DFT results

[r²SCAN] antiperovskite Mg3BiN: isochoric heat capacity (50 K) = 23.5 J/(mol K), isochoric heat capacity (100 K) = 58.0 J/(mol K), isochoric heat capacity (200 K) = 95.5 J/(mol K), isochoric heat capacity (298 K) = 109.5 J/(mol K), isochoric heat capacity (600 K) = 120.5 J/(mol K), isochoric heat capacity (1000 K) = 123.0 J/(mol K)
[PBEsol+DMFT] WCo (No. 51): electronic heat capacity coefficient γ = 4.788 mJ/(mol K²)